Calculated properties

Formula; Symmetry; Theory; Result
TlHgRhI6; P312; r2SCAN+D3(BJ)-ATM+SOC; "unit-cell volume (Z = 1) 346.3 Å³; volume per atom 38.48 Å³"
CuHg2GaTe4; I-42m; HSEsol; unit-cell volume (Z = 2) 482.1 Å³
TlAuCl4; C2/c; r2SCAN+rVV10; cell volume V (Z = 4) 649.2 Å³
RuCoSi4; P4/mmm; AM05; "unit cell volume 80.99 Å³; number of formula units Z 1"
B2 YAu; Pm-3m; PET-OMat (a learned potential that was trained on PBE), at its own relaxed structure and not DFT's; cell volume V (2 atoms) 46.78 Å³
C12H20CoN2O12; C2/m; r2SCAN+rVV10; "unit cell volume 832.2 Å³; number of atoms in the cell 94"
LiBe2(BO3)F2; R32; r2SCAN+rVV10; unit-cell volume (hexagonal axes, 27 atoms) 385.3 Å³
CrGeO3(OH); P21; r2SCAN meta-GGA; unit cell volume (Z = 2) 118.4 Å³
C13H15NO5; P-1; r2SCAN+rVV10; "cell volume 569.2 Å³; number of atoms in the cell 68"
FrBrCl; C2/m; DFT (PBEsol); "volume of the conventional unit cell (Z = 4) 501.4 Å³; volume per atom 41.78 Å³"
AlW4; I4/m; PET-OMat-S (machine-learned potential); "cell volume V 159.1 Å³; number of atoms in the cell 10"
TaNb2; P4/mmm; r2SCAN+SOC; conventional cell volume (Z = 2) 108.2 Å³
W5O14; Cmmm; r2SCAN meta-GGA; "volume of the unit cell 516.8 Å³; number of formula units Z 2"
W2CoB2; P4/mbm; r2SCAN meta-GGA; "volume of the unit cell (10 atoms) 102.5 Å³; volume per atom 10.25 Å³"
AgAlTiTe4; I-4; MACE-MPA-0 (machine-learned potential); volume of the unit cell (14 atoms) 475.5 Å³
pyrochlore Lu2Ge2O7; -; r2SCAN meta-GGA; "unit-cell volume 951.8 Å³; number of formula units Z 8; volume per atom 10.82 Å³"
V3MoP4; P63/mmc; r2SCAN meta-GGA; "unit cell volume 225.8 Å³; number of atoms in the cell 16; volume per atom 14.11 Å³"
Li5AuO4; I-4; r2SCANh; "cell volume 191.0 Å³; number of atoms in the cell 20"
Cu2ZnSiSSe3; Cc; HSE06 hybrid DFT; unit cell volume (32 atoms) 660.6 Å³
MgMnO3; R-3; r2SCAN+U; "cell volume V (hexagonal axes) 290.1 Å³; number of formula units Z 6; volume per atom 9.670 Å³"
Rb3AgO; Pm-3m; r2SCAN meta-GGA; volume of the unit cell (Z = 1) 173.9 Å³
Cd2ZnS2Te; Cm; PET-OMat-S (machine-learned potential); "unit-cell volume 323.8 Å³; number of atoms in the cell 12"
PbSnSeTe; R3m; PET-MAD-S 1.6 (machine-learned potential); "volume of the unit cell (hexagonal axes) 376.0 Å³; number of formula units Z 3; volume per atom 31.33 Å³"
Sr3Pd3GeP2; P-62m; r2SCAN meta-GGA; cell volume V (9 atoms) 204.4 Å³